Q: What does DFT-r2SCAN give for Rh₄Sn₆Y (space group I4̄2m)?
A: The formation energy relative to the convex hull is 0.0 meV per atom, the cohesive energy is 4.73 eV/atom, the total density of states (TDOS) at EF is 0.45 per eV per atom, the γ_band is 11.7 mJ/(mol K²), the crystallographic density Dx is 8.66 g/cc and the energy of formation including the spin-orbit interaction is -0.596 eV/atom.

Q: What does DFT-r2SCAN give for beta-Au₇Ga₂?
A: The formation energy relative to the convex hull is 27 meV per atom, the cohesive energy is 3.37 eV/atom, the total density of states (TDOS) at EF is 0.23 per eV per atom, the γ_band is 4.95 mJ/(mol K²), the crystallographic density Dx is 16.32 g/cc and the energy of formation including the spin-orbit interaction is -0.080 eV/atom.

Task: estimate the r2SCAN+U+rVV10 result for TlCr2Br6 (space group P-31m).
Answer: formation energy relative to the convex hull 57 meV per atom, total density of states (TDOS) at EF 0.37 per eV per atom, γ_band 7.74 mJ/(mol K²), crystallographic density Dx 4.75 g/cc and energy of formation including the spin-orbit interaction -0.903 eV/atom

Q: What does DFT-r2SCAN give for Fe5Al3 (space group Cmmm)?
A: The formation energy relative to the convex hull is 82 meV per atom, the cohesive energy is 4.41 eV/atom, the total density of states (TDOS) at EF is 0.66 per eV per atom, the γ_band is 12.56 mJ/(mol K²) and the crystallographic density Dx is 5.96 g/cc.

Q: What does DFT-r2SCAN give for B₂Fe₂Zr (space group I4/mmm)?
A: The formation energy relative to the convex hull is 89 meV per atom, the cohesive energy is 6.03 eV/atom, the total density of states (TDOS) at EF is 0.29 per eV per atom, the γ_band is 3.45 mJ/(mol K²) and the crystallographic density Dx is 6.99 g/cc.

Q: What does DFT-r2SCAN give for Ga₂In₂Pd₇ (space group P1̄)?
A: The formation energy relative to the convex hull is 66 meV per atom, the cohesive energy is 4.11 eV/atom, the total density of states (TDOS) at EF is 0.35 per eV per atom, the γ_band is 9.1 mJ/(mol K²) and the crystallographic density Dx is 10.44 g/cc.

Task: estimate the DFT-r2SCAN result for Ag₂SrY (space group P4/mmm).
Answer: formation energy relative to the convex hull 36 meV per atom, cohesive energy 3.18 eV/atom, total density of states (TDOS) at EF 0.86 per eV per atom, γ_band 8.12 mJ/(mol K²) and crystallographic density Dx 6.12 g/cc

Q: What does DFT-r2SCAN give for SrMgNi8Sn4 (space group I422)?
A: The formation energy relative to the convex hull is 43 meV per atom, the cohesive energy is 4.06 eV/atom, the total density of states (TDOS) at EF is 0.52 per eV per atom, the γ_band is 17.1 mJ/(mol K²), the crystallographic density Dx is 7.75 g/cc and the energy of formation including the spin-orbit interaction is -0.221 eV/atom.

Q: What does DFT-r2SCAN give for Al₃Ni₂Y (space group P6/mmm)?
A: The formation energy relative to the convex hull is 25 meV per atom, the cohesive energy is 4.70 eV/atom, the total density of states (TDOS) at EF is 0.47 per eV per atom, the γ_band is 6.72 mJ/(mol K²) and the crystallographic density Dx is 5.07 g/cc.

Task: estimate the DFT-r2SCAN result for Cu2MnAlSe4 (space group I-4).
Answer: formation energy relative to the convex hull 8 meV per atom, cohesive energy 3.75 eV/atom, total density of states (TDOS) at EF 0.40 per eV per atom, γ_band 7.60 mJ/(mol K²) and crystallographic density Dx 4.95 g/cc

Task: estimate the DFT-r2SCAN result for Co₂MgSc₂ (space group P4/m).
Answer: formation energy relative to the convex hull 125 meV per atom, cohesive energy 3.96 eV/atom, total density of states (TDOS) at EF 0.37 per eV per atom, γ_band 4.40 mJ/(mol K²) and crystallographic density Dx 4.44 g/cc

Task: estimate the DFT-r2SCAN result for Os₃Re (space group P6₃/mmc).
Answer: formation energy relative to the convex hull 0.0 meV per atom, cohesive energy 8.07 eV/atom, total density of states (TDOS) at EF 0.55 per eV per atom, γ_band 5.16 mJ/(mol K²), crystallographic density Dx 22.2 g/cc and energy of formation including the spin-orbit interaction -0.091 eV/atom

Q: What does DFT-r2SCAN give for La3Pd2Al4 (space group C2/m)?
A: The formation energy relative to the convex hull is 50 meV per atom, the cohesive energy is 4.51 eV/atom, the total density of states (TDOS) at EF is 0.40 per eV per atom, the γ_band is 8.46 mJ/(mol K²) and the crystallographic density Dx is 5.80 g/cc.

Q: What does DFT-r2SCAN give for Ca₃PdZn₈ (space group R3̄m)?
A: The formation energy relative to the convex hull is 3 meV per atom, the cohesive energy is 2.21 eV/atom, the total density of states (TDOS) at EF is 0.43 per eV per atom, the γ_band is 12.2 mJ/(mol K²) and the crystallographic density Dx is 5.73 g/cc.

Task: estimate the DFT-r2SCAN result for Sr2CaLa (space group P4mm).
Answer: formation energy relative to the convex hull 80 meV per atom, cohesive energy 2.33 eV/atom, total density of states (TDOS) at EF 0.77 per eV per atom, γ_band 7.28 mJ/(mol K²) and crystallographic density Dx 3.04 g/cc

Task: estimate the DFT-r2SCAN result for Mg₃Pt₄Sc₂ (space group C2/m).
Answer: formation energy relative to the convex hull 54 meV per atom, cohesive energy 4.98 eV/atom, total density of states (TDOS) at EF 0.30 per eV per atom, γ_band 6.39 mJ/(mol K²), crystallographic density Dx 10.28 g/cc and energy of formation including the spin-orbit interaction -0.967 eV/atom

Q: What does DFT-r2SCAN give for AuMnPSr (space group P4/nmm)?
A: The formation energy relative to the convex hull is 61 meV per atom, the cohesive energy is 3.82 eV/atom, the total density of states (TDOS) at EF is 0.39 per eV per atom, the γ_band is 3.72 mJ/(mol K²), the crystallographic density Dx is 7.10 g/cc and the energy of formation including the spin-orbit interaction is -0.860 eV/atom.

Q: What does DFT-r2SCAN give for YAu2Cd (space group Fm-3m)?
A: The formation energy relative to the convex hull is 0.0 meV per atom, the cohesive energy is 3.73 eV/atom, the total density of states (TDOS) at EF is 0.48 per eV per atom, the γ_band is 4.56 mJ/(mol K²), the crystallographic density Dx is 11.89 g/cc and the energy of formation including the spin-orbit interaction is -0.727 eV/atom.

Task: estimate the DFT-r2SCAN result for CaSc3Au4 (space group R-3m).
Answer: formation energy relative to the convex hull 35 meV per atom, cohesive energy 4.31 eV/atom, total density of states (TDOS) at EF 0.53 per eV per atom, γ_band 10.08 mJ/(mol K²), crystallographic density Dx 9.84 g/cc and energy of formation including the spin-orbit interaction -0.855 eV/atom

Task: estimate the DFT-r2SCAN result for Cu₄Ge₂Mg (space group R3̄m).
Answer: formation energy relative to the convex hull 90 meV per atom, cohesive energy 3.58 eV/atom, total density of states (TDOS) at EF 0.31 per eV per atom, γ_band 5.11 mJ/(mol K²) and crystallographic density Dx 6.86 g/cc

Task: estimate the DFT-r2SCAN result for B₆Co₂₁Re₂ (space group Fm3̄m).
Answer: formation energy relative to the convex hull 34 meV per atom, cohesive energy 5.32 eV/atom, total density of states (TDOS) at EF 0.95 per eV per atom, γ_band 65.2 mJ/(mol K²), crystallographic density Dx 9.95 g/cc and energy of formation including the spin-orbit interaction -0.098 eV/atom

Task: estimate the DFT-r2SCAN result for Ba₂CuO₆Pt (space group P3̄m1).
Answer: formation energy relative to the convex hull 58 meV per atom, cohesive energy 4.70 eV/atom, total density of states (TDOS) at EF 0.31 per eV per atom, γ_band 7.3 mJ/(mol K²), crystallographic density Dx 7.27 g/cc and energy of formation including the spin-orbit interaction -1.642 eV/atom

Q: What does DFT-r2SCAN give for Ag₇F₁₂Zn (space group R3̄)?
A: The formation energy relative to the convex hull is 94 meV per atom, the cohesive energy is 2.97 eV/atom, the total density of states (TDOS) at EF is 0.29 per eV per atom, the γ_band is 13.6 mJ/(mol K²) and the crystallographic density Dx is 4.28 g/cc.

Q: What does DFT-r2SCAN give for AgAuInSc (space group F4̄3m)?
A: The formation energy relative to the convex hull is 31 meV per atom, the cohesive energy is 3.71 eV/atom, the total density of states (TDOS) at EF is 0.37 per eV per atom, the γ_band is 3.52 mJ/(mol K²), the crystallographic density Dx is 10.12 g/cc and the energy of formation including the spin-orbit interaction is -0.542 eV/atom.